- a-HfO₂ with an InIr metal gate: r2SCAN with HSE06 band edges (remark: a learned potential made the glass; doubtful) φ_Bp 3.874 eV
- a-Al₂Ca₂O₅ on a 4H-SiC substrate: r2SCAN with hybrid band edges (remark: a learned potential made the glass) valence band offset (barrier for holes) 2.179 eV
- a-Al₂O₃ with a crystalline W₃MoC₄ metal gate: r2SCAN with HSE06 band edges (remark: a learned potential made the glass; doubtful) φ_Bp 3.961 eV
- TiV on amorphous Al2O3: r2SCAN with HSE06 band edges (remark: a learned potential made the glass; doubtful) φ_Bp 4.684 eV
- Ti (0001) contact to 1L-BiOBr: r2SCAN+rVV10 with HSE06 band edges (remark: the sheet didn't stay whole; this method failed a lab check: a barrier's change between two contacts, against spectra) φ_Bp 2.915 eV
- a-Al₂O₃ with a Hf₃Pb metal gate: r2SCAN with HSE06 band edges (remark: a learned potential made the glass; doubtful) φ_Bp 4.53 eV
- a-HfO₁.₂₂N₀.₅₂ on a 4H-SiC substrate: r2SCAN with hybrid band edges (remark: a learned potential made the glass) valence band offset (barrier for holes) 1.06 eV
- a-Al₂O₃ on a Ge₇Sn (001) substrate: r2SCAN with dielectric-dependent hybrid r2SCAN band edges (remark: a learned potential made the glass; this method failed its lab check) valence band offset (barrier for holes) 4.09 eV, CBM of Al₂O₃ above the VBM of Ge₇Sn 3.28 eV
- a-BO₁.₂₉N₀.₁₄ on a 4H-SiC substrate: r2SCAN with hybrid band edges (remark: a learned potential made the glass) valence band offset (barrier for holes) 2.835 eV
- a-HfO₂ with an Os₃Ta metal gate: r2SCAN with HSE06 band edges (remark: a learned potential made the glass; doubtful) φ_Bp 3.742 eV
- a-HfO₂ with a crystalline Mo₃ZrN₄ metal gate: r2SCAN with HSE06 band edges (remark: a learned potential made the glass; doubtful) φ_Bp 4.216 eV